First-principles data

Crystal, Space group, Method, Result
MnSc2Se2S2, "Cm, no. 8", r²SCAN, cell volume 302.4 Å³; number of atoms in the cell 14
MnCu3As2, "Pmma, no. 51", r²SCAN, cell volume V (Z = 2) 175.0 Å³; volume per atom 14.58 Å³
Al2B, "R-3m, no. 166", OFR2, volume of the unit cell (hexagonal axes) 227.0 Å³; number of atoms in the cell 18
Fe3Co4Pt3, P3m1, EAM (force field), cell volume V 122.5 Å³; number of atoms in the cell 10
LuBiAl2O6, "Fm-3m, no. 225", MACE-MPA-0 (machine-learned potential), unit cell volume 418.7 Å³; number of formula units Z 4
Hf2ZrIr9, "P4/mmm, no. 123", r²SCAN, unit cell volume (Z = 1) 184.3 Å³
AgHg2GaSeS3, Cm, PET-OMAD-S (machine-learned potential), unit-cell volume 381.9 Å³; number of formula units Z 2
Co4InAs3, "P-6m2, no. 187", r2SCAN+rVV10, volume of the unit cell (Z = 1) 114.8 Å³
AcRhSi3, C2/m, r²SCAN, cell volume V 757.6 Å³; number of atoms in the cell 40
SrTiB4, "P6/mmm, no. 191", r²SCAN, unit cell volume (6 atoms) 65.53 Å³
Cs2TiClBr5, "I4mm, no. 107", PBEsol, cell volume V 588.2 Å³; number of formula units Z 2; volume per atom 32.68 Å³
Re3Ru, "Imm2, no. 44", r²SCAN, cell volume V (Z = 2) 114.9 Å³